Calculations on monoclinic Ba1 O11 P4 (No. 14) with r2SCAN yield an isochoric heat capacity (50 K) of 62 J/(mol K), an isochoric heat capacity (100 K) of 117 J/(mol K), an isochoric heat capacity (200 K) of 197 J/(mol K), an isochoric heat capacity (298 K) of 251 J/(mol K), an isochoric heat capacity (600 K) of 336 J/(mol K) and an isochoric heat capacity (1000 K) of 373 J/(mol K).

With r2SCAN, we obtain for Na2Y2O(BO3)2 (P21/c) an isochoric heat capacity (50 K) of 32 J/(mol K), an isochoric heat capacity (100 K) of 103 J/(mol K), an isochoric heat capacity (200 K) of 186 J/(mol K), an isochoric heat capacity (298 K) of 228 J/(mol K), an isochoric heat capacity (600 K) of 285 J/(mol K) and an isochoric heat capacity (1000 K) of 308 J/(mol K).

Calculations on triclinic F3 O2 V2 (No. 2) with r2SCAN+U yield an isochoric heat capacity (50 K) of 11.9 J/(mol K), an isochoric heat capacity (100 K) of 48.3 J/(mol K), an isochoric heat capacity (200 K) of 107.1 J/(mol K), an isochoric heat capacity (298 K) of 135.8 J/(mol K), an isochoric heat capacity (600 K) of 163.1 J/(mol K) and an isochoric heat capacity (1000 K) of 170.1 J/(mol K).

With r2SCAN, we obtain for Fe2Se3S (Pm) an isochoric heat capacity (50 K) of 15.6 J/(mol K), an isochoric heat capacity (100 K) of 63.6 J/(mol K), an isochoric heat capacity (200 K) of 115.8 J/(mol K), an isochoric heat capacity (298 K) of 132.6 J/(mol K), an isochoric heat capacity (600 K) of 145.2 J/(mol K) and an isochoric heat capacity (1000 K) of 148.2 J/(mol K).

Calculations on tetragonal Cd1 Mg30 O32 Zn1 (No. 123) with r2SCAN yield an isochoric heat capacity (50 K) of 38 J/(mol K), an isochoric heat capacity (100 K) of 288 J/(mol K), an isochoric heat capacity (200 K) of 877 J/(mol K), an isochoric heat capacity (298 K) of 1190 J/(mol K), an isochoric heat capacity (600 K) of 1478 J/(mol K) and an isochoric heat capacity (1000 K) of 1549 J/(mol K).

Calculations on orthorhombic Ag1 F3 Ni1 (No. 62) with r2SCAN+U yield an isochoric heat capacity (50 K) of 30.0 J/(mol K), an isochoric heat capacity (100 K) of 63.5 J/(mol K), an isochoric heat capacity (200 K) of 98.0 J/(mol K), an isochoric heat capacity (298 K) of 110.5 J/(mol K), an isochoric heat capacity (600 K) of 121.0 J/(mol K) and an isochoric heat capacity (1000 K) of 123.5 J/(mol K).

With r2SCAN, we obtain for monoclinic As2 Na1 O7 Sc1 (No. 5) an isochoric heat capacity (50 K) of 36 J/(mol K), an isochoric heat capacity (100 K) of 89 J/(mol K), an isochoric heat capacity (200 K) of 162 J/(mol K), an isochoric heat capacity (298 K) of 200 J/(mol K), an isochoric heat capacity (600 K) of 249 J/(mol K) and an isochoric heat capacity (1000 K) of 264 J/(mol K).

Calculations on half-Heusler TmPtSb with r2SCAN yield an isochoric heat capacity (50 K) of 32.4 J/(mol K), an isochoric heat capacity (100 K) of 58.5 J/(mol K), an isochoric heat capacity (200 K) of 70.2 J/(mol K), an isochoric heat capacity (298 K) of 72.6 J/(mol K), an isochoric heat capacity (600 K) of 74.4 J/(mol K) and an isochoric heat capacity (1000 K) of 74.7 J/(mol K).

Calculations on orthorhombic Au1 La1 O2 (No. 71) with r2SCAN yield an isochoric heat capacity (50 K) of 27.2 J/(mol K), an isochoric heat capacity (100 K) of 49.6 J/(mol K), an isochoric heat capacity (200 K) of 74.0 J/(mol K), an isochoric heat capacity (298 K) of 85.2 J/(mol K), an isochoric heat capacity (600 K) of 95.6 J/(mol K) and an isochoric heat capacity (1000 K) of 98.0 J/(mol K).

Calculations on Lu2O3 (R-3c) with r2SCAN yield an isochoric heat capacity (50 K) of 20.5 J/(mol K), an isochoric heat capacity (100 K) of 47.0 J/(mol K), an isochoric heat capacity (200 K) of 83.5 J/(mol K), an isochoric heat capacity (298 K) of 101.5 J/(mol K), an isochoric heat capacity (600 K) of 118.0 J/(mol K) and an isochoric heat capacity (1000 K) of 122.0 J/(mol K). Experimentally, Lu2O3 (Ia-3) has a heat capacity of 101.8 J/(mol K) (298.15 K).

With r2SCAN, we obtain for monoclinic Bi4Ti3O12 an isochoric heat capacity (50 K) of 84 J/(mol K), an isochoric heat capacity (100 K) of 177 J/(mol K), an isochoric heat capacity (200 K) of 312 J/(mol K), an isochoric heat capacity (298 K) of 380 J/(mol K), an isochoric heat capacity (600 K) of 445 J/(mol K) and an isochoric heat capacity (1000 K) of 464 J/(mol K).

Calculations on rhombohedral Cs1 Lu1 S2 (No. 166) with r2SCAN+rVV10 yield an isochoric heat capacity (50 K) of 36.4 J/(mol K), an isochoric heat capacity (100 K) of 65.6 J/(mol K), an isochoric heat capacity (200 K) of 88.0 J/(mol K), an isochoric heat capacity (298 K) of 94.0 J/(mol K), an isochoric heat capacity (600 K) of 98.4 J/(mol K) and an isochoric heat capacity (1000 K) of 99.2 J/(mol K).

Calculations on orthorhombic Ga1 O8 Ru1 Sr4 (No. 65) with r2SCAN yield an isochoric heat capacity (50 K) of 53 J/(mol K), an isochoric heat capacity (100 K) of 141 J/(mol K), an isochoric heat capacity (200 K) of 242 J/(mol K), an isochoric heat capacity (298 K) of 288 J/(mol K), an isochoric heat capacity (600 K) of 330 J/(mol K) and an isochoric heat capacity (1000 K) of 342 J/(mol K).

With r2SCAN, we obtain for DyPtAs (P63/mmc) an isochoric heat capacity (50 K) of 36.0 J/(mol K), an isochoric heat capacity (100 K) of 57.6 J/(mol K), an isochoric heat capacity (200 K) of 69.3 J/(mol K), an isochoric heat capacity (298 K) of 72.3 J/(mol K), an isochoric heat capacity (600 K) of 74.1 J/(mol K) and an isochoric heat capacity (1000 K) of 74.7 J/(mol K).

Calculations on monoclinic Ag1 S3 Sc1 Sr1 (No. 11) with r2SCAN yield an isochoric heat capacity (50 K) of 42.0 J/(mol K), an isochoric heat capacity (100 K) of 90.0 J/(mol K), an isochoric heat capacity (200 K) of 128.4 J/(mol K), an isochoric heat capacity (298 K) of 139.2 J/(mol K), an isochoric heat capacity (600 K) of 147.0 J/(mol K) and an isochoric heat capacity (1000 K) of 148.8 J/(mol K).

Calculations on monoclinic P2 Se1 (No. 11) with r2SCAN+rVV10 yield an isochoric heat capacity (50 K) of 16.8 J/(mol K), an isochoric heat capacity (100 K) of 36.0 J/(mol K), an isochoric heat capacity (200 K) of 57.3 J/(mol K), an isochoric heat capacity (298 K) of 65.7 J/(mol K), an isochoric heat capacity (600 K) of 72.3 J/(mol K) and an isochoric heat capacity (1000 K) of 73.8 J/(mol K).

With r2SCAN, we obtain for monoclinic B2 Ba2 O5 (No. 14) an isochoric heat capacity (50 K) of 42.3 J/(mol K), an isochoric heat capacity (100 K) of 86.4 J/(mol K), an isochoric heat capacity (200 K) of 127.8 J/(mol K), an isochoric heat capacity (298 K) of 152.1 J/(mol K), an isochoric heat capacity (600 K) of 192.6 J/(mol K) and an isochoric heat capacity (1000 K) of 210.6 J/(mol K).

With r2SCAN+U, we obtain for ZnMnP2O7 (P21/c) an isochoric heat capacity (50 K) of 28 J/(mol K), an isochoric heat capacity (100 K) of 77 J/(mol K), an isochoric heat capacity (200 K) of 143 J/(mol K), an isochoric heat capacity (298 K) of 182 J/(mol K), an isochoric heat capacity (600 K) of 238 J/(mol K) and an isochoric heat capacity (1000 K) of 260 J/(mol K).

Calculations on tetragonal In1 Pt2 Sb1 Ti2 (No. 122) with r2SCAN yield an isochoric heat capacity (50 K) of 41.4 J/(mol K), an isochoric heat capacity (100 K) of 94.8 J/(mol K), an isochoric heat capacity (200 K) of 131.4 J/(mol K), an isochoric heat capacity (298 K) of 141.0 J/(mol K), an isochoric heat capacity (600 K) of 147.6 J/(mol K) and an isochoric heat capacity (1000 K) of 148.8 J/(mol K).

Calculations on USb (Pm-3m) with r2SCAN+rVV10 yield an isochoric heat capacity (50 K) of 27.6 J/(mol K), an isochoric heat capacity (100 K) of 42.0 J/(mol K), an isochoric heat capacity (200 K) of 47.8 J/(mol K), an isochoric heat capacity (298 K) of 48.8 J/(mol K), an isochoric heat capacity (600 K) of 49.6 J/(mol K) and an isochoric heat capacity (1000 K) of 49.8 J/(mol K). Experimentally, USb (Fm-3m) has a heat capacity of 75 J/(mol K) (298.15 K, read from small graph, uncharacterised sample).

Calculations on Hf1 O4 Zr1 (No. 88) with r2SCAN yield an isochoric heat capacity (50 K) of 18.6 J/(mol K), an isochoric heat capacity (100 K) of 47.4 J/(mol K), an isochoric heat capacity (200 K) of 89.4 J/(mol K), an isochoric heat capacity (298 K) of 113.4 J/(mol K), an isochoric heat capacity (600 K) of 138.0 J/(mol K) and an isochoric heat capacity (1000 K) of 145.2 J/(mol K).

Calculations on orthorhombic Cl3 F3 N3 P3 (No. 36) with r2SCAN+rVV10 yield an isochoric heat capacity (50 K) of 64 J/(mol K), an isochoric heat capacity (100 K) of 103 J/(mol K), an isochoric heat capacity (200 K) of 166 J/(mol K), an isochoric heat capacity (298 K) of 205 J/(mol K), an isochoric heat capacity (600 K) of 262 J/(mol K) and an isochoric heat capacity (1000 K) of 283 J/(mol K).

With r2SCAN, we obtain for Bi2MgO4 (C2/m) an isochoric heat capacity (50 K) of 33.6 J/(mol K), an isochoric heat capacity (100 K) of 67.9 J/(mol K), an isochoric heat capacity (200 K) of 119.7 J/(mol K), an isochoric heat capacity (298 K) of 144.2 J/(mol K), an isochoric heat capacity (600 K) of 165.9 J/(mol K) and an isochoric heat capacity (1000 K) of 171.5 J/(mol K).

Calculations on monoclinic Ag1 As1 Ge2 Se6 (No. 15) with r2SCAN+rVV10 yield an isochoric heat capacity (50 K) of 106 J/(mol K), an isochoric heat capacity (100 K) of 176 J/(mol K), an isochoric heat capacity (200 K) of 224 J/(mol K), an isochoric heat capacity (298 K) of 237 J/(mol K), an isochoric heat capacity (600 K) of 246 J/(mol K) and an isochoric heat capacity (1000 K) of 248 J/(mol K).

Calculations on orthorhombic Cu3 S2 Se2 Ta1 (No. 35) with r2SCAN yield an isochoric heat capacity (50 K) of 60.8 J/(mol K), an isochoric heat capacity (100 K) of 121.6 J/(mol K), an isochoric heat capacity (200 K) of 170.4 J/(mol K), an isochoric heat capacity (298 K) of 184.8 J/(mol K), an isochoric heat capacity (600 K) of 196.0 J/(mol K) and an isochoric heat capacity (1000 K) of 198.4 J/(mol K).

With r2SCAN, we obtain for D024 TiPt3 an isochoric heat capacity (50 K) of 35.6 J/(mol K), an isochoric heat capacity (100 K) of 71.6 J/(mol K), an isochoric heat capacity (200 K) of 91.2 J/(mol K), an isochoric heat capacity (298 K) of 95.6 J/(mol K), an isochoric heat capacity (600 K) of 98.8 J/(mol K) and an isochoric heat capacity (1000 K) of 99.2 J/(mol K).

Calculations on rhombohedral In4 Mg1 Se8 Sn1 (No. 160) with r2SCAN+rVV10 yield an isochoric heat capacity (50 K) of 148 J/(mol K), an isochoric heat capacity (100 K) of 260 J/(mol K), an isochoric heat capacity (200 K) of 322 J/(mol K), an isochoric heat capacity (298 K) of 336 J/(mol K), an isochoric heat capacity (600 K) of 346 J/(mol K) and an isochoric heat capacity (1000 K) of 349 J/(mol K).

Calculations on CsTlBr4 (P212121) with r2SCAN+rVV10 yield an isochoric heat capacity (50 K) of 100.2 J/(mol K), an isochoric heat capacity (100 K) of 129.0 J/(mol K), an isochoric heat capacity (200 K) of 143.4 J/(mol K), an isochoric heat capacity (298 K) of 147.0 J/(mol K), an isochoric heat capacity (600 K) of 148.8 J/(mol K) and an isochoric heat capacity (1000 K) of 149.4 J/(mol K).

With r2SCAN+rVV10, we obtain for triclinic C18H14MnN8O4 (No. 2) an isochoric heat capacity (50 K) of 126 J/(mol K), an isochoric heat capacity (100 K) of 256 J/(mol K), an isochoric heat capacity (200 K) of 419 J/(mol K), an isochoric heat capacity (298 K) of 536 J/(mol K), an isochoric heat capacity (600 K) of 756 J/(mol K) and an isochoric heat capacity (1000 K) of 905 J/(mol K).

With r2SCAN, we obtain for LaSF (P63/mmc) an isochoric heat capacity (50 K) of 17.7 J/(mol K), an isochoric heat capacity (100 K) of 41.1 J/(mol K), an isochoric heat capacity (200 K) of 61.8 J/(mol K), an isochoric heat capacity (298 K) of 68.4 J/(mol K), an isochoric heat capacity (600 K) of 73.2 J/(mol K) and an isochoric heat capacity (1000 K) of 74.1 J/(mol K).

With r2SCAN+rVV10, we obtain for monoclinic Cr1 S4 Sb1 (No. 12) an isochoric heat capacity (50 K) of 22.8 J/(mol K), an isochoric heat capacity (100 K) of 66.0 J/(mol K), an isochoric heat capacity (200 K) of 116.4 J/(mol K), an isochoric heat capacity (298 K) of 133.2 J/(mol K), an isochoric heat capacity (600 K) of 145.2 J/(mol K) and an isochoric heat capacity (1000 K) of 148.2 J/(mol K).

Calculations on In(TeO3)F (P21/c) with r2SCAN+rVV10 yield an isochoric heat capacity (50 K) of 24.6 J/(mol K), an isochoric heat capacity (100 K) of 57.0 J/(mol K), an isochoric heat capacity (200 K) of 97.8 J/(mol K), an isochoric heat capacity (298 K) of 118.8 J/(mol K), an isochoric heat capacity (600 K) of 140.4 J/(mol K) and an isochoric heat capacity (1000 K) of 145.8 J/(mol K).